Simulation summary

[r²SCAN] TaBe8Sn3Si4As16 (I-4, No. 82) (remark: the magnetic order is undecided): total magnetic moment per formula unit = 1.00 μB
[r²SCAN] LiHg2S2I (Cmc21): net moment per formula unit = 0.00 μB
[PBEsol] Lu4Sc2IrO12 (P1) (remark: another spin order may be lower): net moment = 3.00 μB/formula unit
[r²SCAN] NaBa8Sr6Gd(O2)16 (P1, No. 1) (remark: the magnetic order is undecided): total magnetic moment per formula unit = 7.00 μB
[r2SCAN+rVV10] LuB3O6 (Ibam, No. 72): magnetic moment = 0.00 μB per formula unit
[TPSSh] stranskiite (CuZn2As2O8) (remark: other calculations of this phase find no net moment): magnetic moment per formula unit = 1.00 μB
[r2SCAN+U] copper mercury tin oxide Cu32Hg15SnO64 (I-4, No. 82) (remark: the magnetic order is undecided): total spin moment = 0.72 μB per formula unit
[r²SCAN] Y4RuGa (C2/c): magnetic moment per formula unit = 0.61 μB
[r²SCAN] intermetallic Ac2Au3Zn (Fmmm, No. 69): total spin moment = 0.00 μB/formula unit
[r²SCAN] Ir9O (Pmmn): magnetic moment = 0.00 μB per formula unit
[HSE06] KInC2O6 (C2/c): net magnetic moment = 0.00 μB/formula unit
[r²SCAN] PbTiGeO5 (P1): total magnetic moment = 0.00 μB per formula unit